First-principles data

α-TeO₂ (P4₁2₁2, #92) by HSEsol → magnetic moment per formula unit 0.00 μB
HgMn3Se3Te (P3m1) by WC (remark: not the ground state) → magnetic moment per formula unit 14.98 μB
Co₂Hg₂OF₆ (I4₁/amd, #141) by PBE+U → magnetic moment per formula unit 0.00 μB
Ga₂Ho (P6/mmm, #191) by DFT-r2SCAN (remark: 4f moments left out) → magnetic moment per formula unit 0.00 μB
Th₃BaLi₂Ge₄ (R3̄m, #166) by DFT-r2SCAN → magnetic moment per formula unit 0.00 μB
Sc2Mg13Si (P21/m) by DFT-r2SCAN → magnetic moment per formula unit 0.00 μB
RhBaAsO₆ (P3̄1c, #163) by DFT-HSE06 (remark: another spin order may be lower) → magnetic moment per formula unit 2.00 μB
As₂S₃ (Cc, #9) by vdW-DF-cx → magnetic moment per formula unit 0.00 μB
NaRuP2O7 (C2) by DFT-r2SCAN → magnetic moment per formula unit 1.00 μB
NaCo2O4 (C2/m) by DFT-r2SCAN (remark: the magnetic order is undecided) → magnetic moment per formula unit 0.00 μB
FeCrP₂O₈ (P2₁/m, #11) by r2SCAN+U → magnetic moment per formula unit 0.00 μB
AlTiN₂ (P3m1, #156) by DFT (LDA) → magnetic moment per formula unit 0.08 μB